Calculated properties

1. Ni4Au2Si7 in C2/m: r²SCAN+rVV10 magnetic moment per formula unit 0.00 μB
2. hexagonal NbS in P-6m2: r²SCAN magnetic moment per formula unit 0.00 μB
3. orthorhombic Cr2WO6 in Pbcn: r²SCAN+U magnetic moment per formula unit 0.00 μB
4. tetragonal Ni5Pt3 in P4/mmm: r²SCAN (remark: the magnetic order is undecided) magnetic moment per formula unit 5.01 μB
5. Ti4WIr3 in I4/mmm: r²SCAN magnetic moment per formula unit 0.00 μB
6. scheelite-type SmAsO4: r²SCAN (remark: other calculations of this phase find no net moment) magnetic moment per formula unit 5.00 μB
7. Cr5Ag7O12 in C2: PBE+U (remark: another spin order may be lower) magnetic moment per formula unit 15.00 μB
8. rhombohedral Cr3NiO6 in R3: PBE (remark: not the ground state; doubtful) magnetic moment per formula unit 10.0 μB
9. Na5AgAs2 in Pmmn: r²SCAN magnetic moment per formula unit 0.00 μB
10. cubic Mg2SiS4 in Fd-3m: r²SCAN+rVV10 magnetic moment per formula unit 0.00 μB
11. AsTeSe2 in P1: r²SCAN+rVV10 magnetic moment per formula unit 0.00 μB
12. TiAg in Imma: AM05 magnetic moment per formula unit 0.00 μB